First-principles data

* hexagonal Zr2VMn3 intermetallic in P63/mmc, hexagonal: DFT (r2SCAN) DOS at E_F 0.70 per eV per atom
* monoclinic CuAu6Sn intermetallic in C2/m, monoclinic: DFT (r2SCAN) DOS at E_F 0.26 per eV per atom
* MnNi12Sn3 in P4/mmm: DFT (r2SCAN) DOS at E_F 0.65 per eV per atom
* monoclinic Ca2Mg3Ga2 intermetallic in C2/m, monoclinic: DFT (r2SCAN) DOS at E_F 0.51 per eV per atom
* rhombohedral Mg12Ga6Al intermetallic in R-3, rhombohedral: DFT (r2SCAN) DOS at E_F 0.36 per eV per atom
* tetragonal lanthanum gold germanide (LaAu2Ge2) in P4/nmm, tetragonal: DFT (r2SCAN) DOS at E_F 0.31 per eV per atom
* monoclinic CuSeF in C2/m, monoclinic: r2SCAN+rVV10 DOS at E_F 0.35 per eV per atom
* Sc2Ni3Si in R-3m: DFT (r2SCAN) DOS at E_F 0.48 per eV per atom
* monoclinic CaCu3Mn2Ru2O12 in C2/m, monoclinic: r2SCAN+U DOS at E_F 0.14 per eV per atom
* monoclinic titanium niobium telluride (TiNb2Te4) in C2/m, monoclinic: DFT (r2SCAN) DOS at E_F 0.46 per eV per atom
* tetragonal Fe5Co2 intermetallic in I4/mmm, tetragonal: DFT (r2SCAN) DOS at E_F 0.42 per eV per atom
* orthorhombic Y2AgIn2 intermetallic in Amm2, orthorhombic: DFT (r2SCAN) DOS at E_F 0.71 per eV per atom
* orthorhombic ZrTi intermetallic in Pmma, orthorhombic: DFT (r2SCAN) DOS at E_F 0.90 per eV per atom
* cubic hafnium niobium oxide (Hf3NbO) in Pm-3m, cubic: DFT (r2SCAN) DOS at E_F 0.48 per eV per atom
* tetragonal lanthanum beryllium antimonide (La2BeSb4) in P-4m2, tetragonal: r2SCAN+rVV10 DOS at E_F 0.33 per eV per atom
* ScZr2Co9 in R-3m: DFT (r2SCAN) DOS at E_F 0.99 per eV per atom
* orthorhombic Y5P4Te in Immm, orthorhombic: DFT (r2SCAN) DOS at E_F 0.19 per eV per atom
* Tb4Rh7Sb6 in Im-3m: DFT (r2SCAN) DOS at E_F 0.47 per eV per atom
* orthorhombic Zr6VIr5 intermetallic in Cmmm, orthorhombic: DFT (r2SCAN) DOS at E_F 0.60 per eV per atom
* rhombohedral Ti3Pd2Zn2 intermetallic in R-3m, rhombohedral: DFT (r2SCAN) DOS at E_F 0.58 per eV per atom
* Zr2AuZn2 in C2/m: DFT (r2SCAN) DOS at E_F 0.75 per eV per atom
* orthorhombic strontium palladium antimonide (SrPd3Sb) in Imma, orthorhombic: DFT (r2SCAN) DOS at E_F 0.37 per eV per atom
* Cu2Ag2AuZn2 in C2/m: DFT (r2SCAN) DOS at E_F 0.24 per eV per atom
* monoclinic Pd2Au4Bi3 intermetallic in C2/m, monoclinic: DFT (r2SCAN) DOS at E_F 0.34 per eV per atom